With r2SCAN+rVV10, we obtain for GeF₂ (P2₁2₁2₁, No. 19) a theoretical energy band gap of 4.43 eV.